[HSE06 hybrid DFT] HfRuRhGa in F-43m, +3% biaxial strain in the (001) plane: lowest optical phonon at the zone centre (negative if imaginary) = 155.4 cm⁻¹
[HSE06+SOC] Sc2Se3 in R-3, free holes: Seebeck coefficient at 900 K (doping 1e+18 per cm³) = 598 μV/K, Seebeck coefficient at 900 K (doping 1e+19 per cm³) = 402 μV/K, Seebeck coefficient at 900 K (doping 1e+20 per cm³) = 217 μV/K, Seebeck coefficient at 900 K (doping 1e+21 per cm³) = 86 μV/K
[r2SCAN+U] AuCrO4 in P2_1/m: bulk modulus = 29 GPa
[r2SCAN meta-GGA] ScZrN2 in P4/mmm, (110) surface: work function = 2.23 eV
[r2SCAN meta-GGA] Y3Zr2TaN6 in C2/m: daylight through a 10 nm film = 78 %, width of hyperbolic range = 0.00 eV, mean interband ε2 from 800 to 2500 nm = 23
[r2SCAN+rVV10] Cu3(TeO3)2Br2 in C2/m: mean on site force constant (Cu) = 201 N/m, mean on site force constant (Te) = 439 N/m, mean on site force constant (Br) = 47 N/m, mean on site force constant (O) = 240 N/m
[r2SCAN+U] YCrMoO6 in P-31c: mean Bader charge (Y) = 2.35 e, mean Bader charge (Cr) = 1.88 e, mean Bader charge (Mo) = 2.94 e, mean Bader charge (O) = -1.19 e
[r2SCAN with HSE06 band edges] CaInF5 in C2/c, F vacancy defect, site 8f at 0.24 0.03 0.63 (remark: further charges may be stable): transition level above valence band (+1/0) = 5.53 eV, transition level below conduction band (+1/0) = 1.84 eV, transition level above valence band (0/-1) = 5.78 eV, transition level below conduction band (0/-1) = 1.59 eV